{"compound": "Ba₃SrSn₂O₈", "space_group": "Amm2, #38", "method": "DFT (r2SCAN)", "unit cell volume (28 atoms) [Å³]": 450.7}
{"compound": "ScGe₂TaO₆", "space_group": "Pmm2, #25", "method": "MACE-MPA-0 (machine-learned potential)", "conventional cell volume (Z = 1) [Å³]": 138.8}
{"compound": "YSc₄N₅", "space_group": "C2/m, #12", "method": "DFT (LDA)", "unit-cell volume [Å³]": 231.0, "number of atoms in the cell": 20}
{"compound": "Ba₈In₈O₁₉", "space_group": "Cm, #8", "method": "DFT (r2SCAN)", "volume of the conventional unit cell (70 atoms) [Å³]": 1217, "volume per atom [Å³]": 17.38}